| Compound | Symmetry | Theory | Result |
|---|---|---|---|
| B₂TaNbO₈ | I4̄m2, #119 | MACE-MPA-0+D3(BJ) (machine-learned potential) | cell volume V 215.8 Å³; number of formula units Z 2 |
| Si₃S₅ | P1̄, #2 | r2SCAN+rVV10 | cell volume V (16 atoms) 400.3 Å³; volume per atom 25.02 Å³ |
| Cd₄Be₂STe₅ | P3m1, #156 | PET-OMAD-S (machine-learned potential) | cell volume V 343.9 Å³; number of formula units Z 1; volume per atom 28.66 Å³ |
| TlLiZn₃O₄ | Cm, #8 | PBEsol | cell volume V 221.4 Å³; number of formula units Z 2 |
| Hf₅BN₄ | I4/m, #87 | r2SCAN | cell volume V 240.8 Å³; number of atoms in the cell 20 |
| ZnCuSn₂P₃Sb | P1, #1 | HSE06 | cell volume V 190.5 Å³; number of formula units Z 1 |
| BaSr₂O₃ | P3̄m1, #164 | PBE0 | cell volume V 110.5 Å³; number of atoms in the cell 6 |
| Sn₂ZnO₃ | Pmmn, #59 | r2SCAN+D3(BJ) | cell volume V (Z = 2) 203.9 Å³ |
| MgCdHgZnO₄ | Cm, #8 | PBEsol | cell volume V (16 atoms) 224.3 Å³ |
| Y2Be3Si6O18 | P6/mcc | r2SCAN | cell volume V (Z = 2) 761.0 Å³; volume per atom 13.12 Å³ |
| ThCl₄ | I4₁/amd, #141 | r2SCAN+rVV10 | cell volume V 540.0 Å³; number of formula units Z 4 |
| Mg4Mn12CdGa12 | I-43m | PBE | cell volume V (58 atoms) 894.9 Å³ |
| Mg2Sc2Co | I4/mmm | PET-OMat-S (machine-learned potential) | cell volume V (10 atoms) 201.9 Å³ |
| In₂PAs | R3m, #160 | SevenNet-l3i5 (machine-learned potential) | cell volume V (hexagonal axes) 336.4 Å³; number of atoms in the cell 12 |
| Y₄ZrCu₅ | P4/mmm, #123 | r2SCAN | cell volume V (Z = 1) 200.4 Å³ |
| GeSi₃ | R3m, #160 | WC | cell volume V (hexagonal axes, 12 atoms) 248.9 Å³ |